With DFT-PBEsol, we obtain for hexagonal AuAl (space group P63/mmc, no. 194) (constrained to the AuSn lattice) an in-plane ρ0 × λ (⊥ c) of 9.553 10⁻¹⁶ Ω m² and a c-axis resistivity scaling figure of merit (ρ0λ) of 9.239 10⁻¹⁶ Ω m².
Calculations on tetragonal Zr2In (space group I4/mmm, no. 139) with DFT-r2SCAN yield an in-plane ρ0 × λ (⊥ c) of 9.279 10⁻¹⁶ Ω m² and a c-axis resistivity scaling figure of merit (ρ0λ) of 16.01 10⁻¹⁶ Ω m².
With DFT-r2SCAN, we obtain for tetragonal TiNbMoSi (space group P4mm, no. 99) an in-plane ρ0 × λ (⊥ c) of 9.878 10⁻¹⁶ Ω m² and a c-axis resistivity scaling figure of merit (ρ0λ) of 12.85 10⁻¹⁶ Ω m².